{"compound": "monoclinic Zn2MnO3", "space_group": "Cc, monoclinic", "method": "r²SCAN+U", "second-order elastic constant C44 [GPa]": 30.5, "second-order elastic constant C55 [GPa]": 29.4, "second-order elastic constant C66 [GPa]": 42.1, "second-order elastic constant C15 [GPa]": 19.1, "second-order elastic constant C25 [GPa]": -16.7, "second-order elastic constant C35 [GPa]": 0.4}
{"compound": "tetragonal LaOF", "space_group": "P4/nmm, tetragonal", "system": "V_La center", "method": "r²SCAN with HSE06 band edges", "(+/0) defect level above the top of the valence band [eV]": 1.35, "(+/0) defect level below the bottom of the conduction band [eV]": 5.01, "(2−/3−) defect level above the top of the valence band [eV]": 1.94, "(2−/3−) defect level below the bottom of the conduction band [eV]": 4.42}
{"compound": "monoclinic GaTeSe2", "space_group": "Pm, monoclinic", "method": "r²SCAN+rVV10", "K/G": 1.74, "longitudinal speed of sound [km/s]": 2.85, "transverse wave speed cT [km/s]": 1.63, "average sound velocity [km/s]": 1.81, "TD [K]": 175, "minimum lattice thermal conductivity [W m⁻¹ K⁻¹]": 0.36}
{"compound": "thortveitite-type Sc2Ge2O7", "space_group": "C2/m, monoclinic", "system": "Ge_Sc center, in the growth that favours it most", "method": "r²SCAN with HSE06 band edges", "remark": "The perfect crystal gains by a distortion that a defect or a carrier set off in another calculation, so it is probably unstable at 0 K, and these numbers are for the undistorted form", "formation energy for EF in the middle of the band gap [eV]": 0.35}
{"compound": "SrRh2Zn", "system": "thin film exposing the (11-20) face, about 11 Å thick (on the ordered crystal's own axes), with Ru for the outermost Rh", "method": "HSE06", "density of states N(E) averaged over approximately EF ± 0.2 eV [states/eV per atom]": 0.548}
{"compound": "orthorhombic BaPdS2(110) with a trigonal TiSe2(0001) overlayer", "method": "r²SCAN+rVV10", "remark": "this method failed a lab check: work of separation", "ideal work of separation [J m⁻²]": 0.459}
{"compound": "monoclinic MnBO3", "space_group": "C2/c, monoclinic", "system": "neutral V_O center, site 8f at 0.15 0.09 0.27, O-rich", "method": "r²SCAN+U", "total magnetic moment change ΔM [μB]": 2}
{"compound": "Nb2PdSi2", "space_group": "C2/m", "method": "r²SCAN", "second-order elastic constant C11 [GPa]": 276, "second-order elastic constant C12 [GPa]": 169, "second-order elastic constant C13 [GPa]": 129, "second-order elastic constant C22 [GPa]": 272, "second-order elastic constant C23 [GPa]": 160, "second-order elastic constant C33 [GPa]": 334}
{"compound": "tetragonal Mg5CuIn4", "space_group": "P4/mmm, tetragonal", "method": "r²SCAN", "second-order elastic constant C11 [GPa]": 72.7, "second-order elastic constant C12 [GPa]": 35.0, "second-order elastic constant C13 [GPa]": 46.1, "second-order elastic constant C33 [GPa]": 58.7, "second-order elastic constant C44 [GPa]": 16.9, "second-order elastic constant C66 [GPa]": 30.5}
{"compound": "SmRhSi3", "space_group": "I4mm", "system": "(100) surface, ending in SmRhSi3 over SmRhSi3", "method": "r²SCAN", "tensile surface stress τ averaged over in-plane directions [N/m]": 2.3}
{"compound": "tetragonal CuMg3O4", "space_group": "I4/mmm, tetragonal", "method": "HSE06", "theoretical energy band gap [eV]": 0.8}
{"compound": "Ag2AlBSe4", "space_group": "I-4", "system": "Si on Al's site", "method": "r²SCAN with HSE06 band edges", "(+/−) defect level above the top of the valence band [eV]": 1.73, "(+/−) defect level below the bottom of the conduction band [eV]": 0.63}
{"compound": "tetragonal TiNi5Si", "space_group": "P4/mmm, tetragonal", "method": "r²SCAN", "theoretical energy band gap [eV]": 0.0}
{"compound": "orthorhombic U(PO4)Cl", "space_group": "Cmcm, orthorhombic", "method": "r²SCAN+U", "average U Bader charge [e]": 2.76, "average P Bader charge [e]": 3.90, "average O Bader charge [e]": -1.49, "average Cl Bader charge [e]": -0.68}
{"compound": "orthorhombic Ca3Pt2Ga3", "space_group": "Cmcm, orthorhombic", "method": "r²SCAN", "formation energy per atom [eV atom⁻¹]": -0.9}
{"compound": "Eu(BF4)Cl", "space_group": "Pmn21", "method": "r²SCAN", "Js [T]": 0.81}
{"compound": "amorphous Nb0.9Dy0.1O1.75N0.44 on 4H-SiC", "method": "r²SCAN with hybrid band edges", "remark": "a learned potential made the glass; this method failed a lab check: barrier for electrons; 4f levels left out", "conduction band offset (CBO, barrier for electrons) [eV]": -0.559}
{"compound": "orthorhombic LuB2C", "space_group": "Pbam, orthorhombic", "system": "neutral C_B center (next to 2 B and 1 C), 32-atom cell, from the pure elements", "method": "HSE06", "remark": "doubtful: it includes the strain energy of another functional's geometry", "E_f [eV]": 1.4}
{"compound": "orthorhombic Nb4Sn2C", "space_group": "Pbam, orthorhombic", "method": "r²SCAN", "average interband ε₂ between 800 and 2500 nm": 33}
{"compound": "triclinic C26H28N6", "space_group": "P-1, triclinic", "method": "r²SCAN+rVV10", "second-order elastic constant C24 [GPa]": 4.5, "second-order elastic constant C25 [GPa]": 0.0, "second-order elastic constant C26 [GPa]": 1.0, "second-order elastic constant C34 [GPa]": -1.2, "second-order elastic constant C35 [GPa]": -2.8, "second-order elastic constant C36 [GPa]": 0.2}
{"compound": "P42/mnm IrO2(100) on Amm2 KNbO3(010)", "method": "r²SCAN+rVV10", "minimum interfacial distance [Å]": 1.96, "interface dipole potential step ΔV [eV]": 1.48}
{"compound": "monoclinic CsKAgF6", "space_group": "C2, monoclinic", "method": "r²SCAN", "occupation n_5p per Cs atom": 6.0, "centroid of the occupied Cs 5p PDOS (E_VBM = 0) [eV]": -5.36, "occupation n_3p per K atom": 6.0, "centroid of the occupied K 3p PDOS (E_VBM = 0) [eV]": -10.48, "occupation n_4d per Ag atom": 8.6, "centroid of the occupied Ag 4d PDOS (E_VBM = 0) [eV]": -4.89}
{"compound": "orthorhombic perovskite CsPbCl3", "method": "r²SCAN+rVV10 and r²SCAN", "Frohlich constant for electrons": 3.31, "conduction-band polaron binding energy [meV]": 91, "e⁻ polaron eff. mass [mₑ]": 0.93, "αh": 2.73, "polaron binding energy Ep (holes) [meV]": 74, "hole effective mass including the polaron correction [mₑ]": 0.51}
{"compound": "tetragonal BaSiClF5", "space_group": "I4mm, tetragonal", "method": "GGA-PBEsol", "mean atomic volume [Å^3/atom]": 21}
{"compound": "rhombohedral ordered Mg0.5Hg0.5Se(01-18) slab", "space_group": "R3m, rhombohedral", "system": "outermost layer MgSe (out of MgHgSe2), subsurface MgHgSe2, from the bulk band edges", "method": "r²SCAN+rVV10", "surface ionization potential [eV]": 6.0}
{"compound": "triclinic ordered In0.8Ga0.2", "space_group": "P-1, triclinic", "method": "r²SCAN", "K0 [GPa]": 41}
{"compound": "monoclinic RbBiSiS4", "space_group": "P21/c, monoclinic", "method": "r²SCAN+rVV10", "size of the Bi NMR quadrupolar coupling CQ [MHz]": 128, "highest Bi NQR frequency [MHz]": 21.2, "zz component of the Si electric-field-gradient tensor in its principal axis system [×10²¹ V/m²]": 1.07, "Si quadrupolar asymmetry parameter ηQ": 0.97}
{"compound": "triclinic CsGeTaS5", "space_group": "P-1, triclinic", "method": "HSE06 with spin–orbit coupling", "undoped thermopower at 900 K with ∇T along the direction of best electrical conduction [uV/K]": -919, "S (undoped, second-best conducting axis, 900 K) [uV/K]": 287, "S (undoped, third-best conducting axis, 900 K) [uV/K]": 445}
{"compound": "trigonal Ce3Al4Si6", "space_group": "P-3m1, trigonal", "method": "r²SCAN", "formation energy per atom [eV atom⁻¹]": -0.5}
{"compound": "Ni2(O3)(SO4)", "space_group": "Pmn21", "method": "r²SCAN+U", "mean atomic volume [Å^3/atom]": 10}
{"compound": "rhombohedral ordered Zr0.25Ti0.75Se2", "space_group": "R-3m, rhombohedral", "method": "rev-vdW-DF2", "formation energy per atom [eV atom⁻¹]": -1.2}
{"compound": "Ba2MgB2S6", "space_group": "C2/m", "method": "r²SCAN", "thermal expansion contribution to the band gap temperature coefficient at 300 K [meV/K]": 0.08, "thermal-expansion term of the zero-point band-gap renormalisation [meV]": 10, "implicit (lattice dilation) shift of Eg at 300 K from its static-lattice value [meV]": 33}